Calculated properties

Q: What does r2SCAN give for FeGa [R-3m]?
A: The density of states at the Fermi energy is 0.48 per eV per atom.

Task: estimate the r2SCAN result for Sc3MgPt2 [P-3m1].
Answer: magnetic moment per atom 0.00 μB/atom

Q: What does HSE06+SOC give for holes in Mg2Al2Te2S3 [P-3m1]?
A: The S (300 K, doping 1e+18 cm⁻³) is 407 μV K⁻¹, the S (300 K, doping 1e+19 cm⁻³) is 213 μV K⁻¹ and the S (300 K, doping 1e+20 cm⁻³) is 74 μV K⁻¹.

Q: What does r2SCAN give for CaGe2F6 [C2/c, No. 15]?
A: The zz component of the Ca electric-field-gradient tensor in its principal axis system is 1.89 ×10²¹ V/m², the electric field gradient asymmetry η at the calcium nucleus is 0.81, the size of the Ca NMR quadrupolar coupling C_Q is 1.86 MHz, the highest-frequency Ca NQR line is 0.371 MHz, the zz component of the Ge electric-field-gradient tensor in its principal axis system is -18.2 ×10²¹ V/m² and the electric field gradient asymmetry η at the germanium nucleus is 0.03.

Task: estimate the r2SCAN result for wurtzite-derived Zn2PN3 (at T = 300 K).
Answer: κ_ph 30 W/m-K, phonon thermal conductivity of the isotopically pure crystal 31 W/m-K, κ_L at 100 nm grain size 9.3 W/m-K, lattice thermal diffusivity 11 mm²/s, volumetric heat capacity at constant volume 2.64 MJ/(m³ K) and heat-capacity-weighted phonon–phonon linewidth in per cent of frequency 1.1

Q: What does r2SCAN give for rubidium europium molybdenum oxide (Rb5EuMo4O16) [P2/m, No. 10]?
A: The cell volume per atom is 18.0 Å^3/atom.

Q: What does r2SCAN+rVV10 give for Y8GaTe4S3 [R-3m, No. 166]?
A: The calculated energy band gap is 0.00 eV.

Q: What does r2SCAN give for the (110) face of Sn3AsTe2 [I4/mmm, No. 139] (12.1 Å thick film)?
A: The calculated energy band gap is 0.00 eV.